Calculated properties

When BeMg15S16 (space group I-43m) is calculated with r²SCANh, the conventional cell volume is 1408 Å³ and the number of atoms in the cell is 64.
When Ag2SrGeS2Se2 (space group C2) is calculated with PBEsol, the cell volume (16 atoms) is 371.2 Å³.
We ran PET-OMat-S (machine-learned potential) on Ru4GeSi3 (space group R3) and found that its volume of the conventional unit cell (hexagonal axes) is 326.7 Å³ and its number of formula units Z is 3.
We ran PBEsol on Ga3VZr2 (space group R-3m) and found that its cell volume (hexagonal axes, 18 atoms) is 299.4 Å³ and its volume per atom is 16.63 Å³.
When CdNa2S2 (space group P-1) is calculated with r²SCAN, the cell volume V (Z = 1) is 116.2 Å³.
We ran r²SCAN on RhNbTaTi (space group P4mm) and found that its volume of the conventional unit cell (Z = 1) is 65.76 Å³.
When Li2GaAlGe2 (space group R3m) is calculated with PBEsol, the unit cell volume (hexagonal axes) is 322.0 Å³ and the number of formula units Z is 3.
When FeCuNaF6 (space group Pc) is calculated with r²SCAN+U, the volume of the conventional unit cell (18 atoms) is 217.8 Å³.